{"formula": "K₃Ta₃O₁₂B₂", "sg": "P6̄2m, No. 189", "xc": "DFT (r2SCAN)", "average on-site force constant of K [N/m]": 42, "average on-site force constant of Ta [N/m]": 501, "average on-site force constant of B [N/m]": 614, "average on-site force constant of O [N/m]": 281}
{"formula": "BiCs₃O₃", "sg": "P2₁3, No. 198", "xc": "r2SCAN+rVV10", "average on-site force constant of Cs [N/m]": 42, "average on-site force constant of Bi [N/m]": 338, "average on-site force constant of O [N/m]": 118}
{"formula": "AuTa2F12", "sg": "P-1", "xc": "r2SCAN+rVV10", "average on-site force constant of Au [N/m]": 230, "average on-site force constant of Ta [N/m]": 737, "average on-site force constant of F [N/m]": 164}
{"formula": "Ba₂TeSe", "sg": "R3̄m, No. 166", "xc": "r2SCAN+rVV10", "average on-site force constant of Ba [N/m]": 63, "average on-site force constant of Te [N/m]": 61, "average on-site force constant of Se [N/m]": 53}
{"formula": "Ru₂MgO₆", "sg": "P4₂/mnm, No. 136", "xc": "DFT (r2SCAN)", "average on-site force constant of Mg [N/m]": 158, "average on-site force constant of Ru [N/m]": 517, "average on-site force constant of O [N/m]": 226}
{"formula": "VSmO₄", "sg": "I4₁/a, No. 88", "xc": "DFT (r2SCAN)", "average on-site force constant of Sm [N/m]": 195, "average on-site force constant of V [N/m]": 737, "average on-site force constant of O [N/m]": 231}
{"formula": "Gd2S3", "sg": "Pnma", "xc": "DFT (r2SCAN)", "average on-site force constant of Gd [N/m]": 124, "average on-site force constant of S [N/m]": 106}
{"formula": "ZrCs₂Se₃", "sg": "Cmcm, No. 63", "xc": "r2SCAN+rVV10", "average on-site force constant of Cs [N/m]": 26, "average on-site force constant of Zr [N/m]": 222, "average on-site force constant of Se [N/m]": 96}
{"formula": "RbInS2", "sg": "I4/mcm", "xc": "r2SCAN+rVV10", "average on-site force constant of Rb [N/m]": 40, "average on-site force constant of In [N/m]": 162, "average on-site force constant of S [N/m]": 107}
{"formula": "VF₅", "sg": "Pnma, No. 62", "xc": "r2SCAN+rVV10", "average on-site force constant of V [N/m]": 721, "average on-site force constant of F [N/m]": 186}
{"formula": "Dy₂S₃", "sg": "Pnma, No. 62", "xc": "DFT (r2SCAN)", "average on-site force constant of Dy [N/m]": 130, "average on-site force constant of S [N/m]": 115}
{"formula": "ScSb₃S₆", "sg": "P2₁/m, No. 11", "xc": "r2SCAN+rVV10", "average on-site force constant of Sc [N/m]": 97, "average on-site force constant of Sb [N/m]": 131, "average on-site force constant of S [N/m]": 108}